We ran DFT (r2SCAN) on interstitial N in Zr2InN (space group P63/mmc) and found that its binding energy of one added N atom is 0.54 eV, its volume that one added N atom takes up is 11.8 Å³ and its change of the cell's net moment with one N atom added is 0.00 μB.

We ran DFT (r2SCAN) on a N interstitial defect in Cu4Ge (space group I4/m, no. 87) and found that its binding energy of one added N atom is -2.02 eV, its volume that one added N atom takes up is 10.7 Å³ and its change of the cell's net moment with one N atom added is 0.00 μB.